We ran SevenNet-l3i5 (machine-learned potential) on Na2Hg2GeSn in P-6m2 (remark: doubtful: it relaxed to a cell whose proportions differ from the given one's by over 8%) and found that its GH is 8.75 GPa, its E_VRH is 24.16 GPa, its elastic modulus C11 is 50.94 GPa, its elastic modulus C12 is 35.97 GPa, its elastic modulus C13 is 23.74 GPa and its elastic modulus C33 is 41.98 GPa.